Calculated properties

compound, space group, functional, remark, result
Ba2PdGa3, Fmmm, r2SCAN meta-GGA, -, cell volume V 1350 Å³; number of atoms in the cell 48
Zn6As3Br2Cl, Pbam, r2SCAN+rVV10, -, cell volume V (Z = 4) 1123 Å³; volume per atom 23.40 Å³
Ba2GaGe, P21/m, r2SCAN meta-GGA, -, cell volume V (Z = 2) 275.0 Å³
K2VI5, C2, r2SCAN+U+rVV10, -, cell volume V (16 atoms) 724.3 Å³; volume per atom 45.27 Å³
BaV2F6, P-31m, SevenNet-l3i5 (machine-learned potential), not the ground state, cell volume V 155.5 Å³; number of atoms in the cell 9
Bi4GeS7, Cm, r2SCAN+rVV10, -, cell volume V (24 atoms) 591.8 Å³
La2Co2Pb, R-3m, r2SCAN meta-GGA, -, "cell volume V (hexagonal axes, 15 atoms) 449.7 Å³"
Heusler LiPd2Si, -, AM05, -, cell volume V (Z = 4) 202.3 Å³
MnTa4Se8, F-43m, r2SCAN meta-GGA, -, cell volume V 1155 Å³; number of formula units Z 4
Ti2Co3Al, R-3m, r2SCAN meta-GGA, -, "cell volume V (hexagonal axes, 18 atoms) 227.3 Å³"
Zr2VB4, Immm, TM, -, cell volume V 152.4 Å³; number of formula units Z 2; volume per atom 10.89 Å³
Hf2InC MAX phase, P63/mmc, BLYP, -, cell volume V 147.8 Å³; number of atoms in the cell 8